DFT results

PBE+U gives Gd2PdGa8Al4 [P4/nbm, #125] a unit cell volume of 576.0 Å³ and a number of atoms in the cell of 30.

HSE06 hybrid DFT predicts that Cu2InGaSe4 [I-4, #82] has a unit cell volume of 374.2 Å³ and a number of atoms in the cell of 16.